DFT results

DFT (PBEsol) run on MoMnCrO6 [P312] (remark: not the ground state; doubtful) finished: volume = 9.6 Å³/atom